Formula & Space group & Method & Result \\
\hline
Ba3SrTa2O9 & P-3m1 & MACE-MPA-0 (machine-learned potential) & conventional cell volume 241.6 Å³; number of formula units Z 1 \\
Ta$_4$Mn$_3$ & I4/mmm & r2SCAN meta-GGA & conventional cell volume (Z = 2) 206.3 Å³ \\
LaRhBi & P$\bar{6}$2m & r2SCAN meta-GGA & conventional cell volume (9 atoms) 219.4 Å³ \\
TiVC$_2$ & P4/mmm & DFT (PBEsol) & conventional cell volume 37.13 Å³; number of formula units Z 1; volume per atom 9.282 Å³ \\